First-principles data

We ran GFN1-xTB (tight binding) on PbGe8Si3 [P3m1] and found that its cell volume (12 atoms) is 300.7 Å³ and its volume per atom is 25.06 Å³.
When La₅ZnPb₃ [No. 193] is calculated with PBEsol, the volume of the conventional unit cell (Z = 2) is 552.4 Å³ and the volume per atom is 30.69 Å³.